HSE predicts that Na2CuMnF8 in C2/m has a calculated smallest direct gap of 4.34 eV.

r2SCAN + spin-orbit coupling predicts that AgCuHgGeS4 in I-4 (remark: The undoped crystal's own electrons and holes change the coefficient by 10 μV/K or more up to 10¹⁸ per cm³ at 300 K, up to 10¹⁹ at 600 K and up to 10²⁰ at 900 K, and the second set's often at heavier doping and lower temperature too. Those values, of which some even have their sign reversed, hang on the gap, and on giving electrons and holes the same relaxation time. r2SCAN usually makes a gap too narrow. HSE06 gives these bands a gap of 1.03 eV) has an undoped conductivity σ divided by scattering time τ at room temperature of 0.010 ×10¹⁸ per Ω m s, an undoped conductivity σ divided by scattering time τ at 600 K of 0.35 ×10¹⁸ per Ω m s and an undoped conductivity σ divided by scattering time τ at 900 K of 1.4 ×10¹⁸ per Ω m s.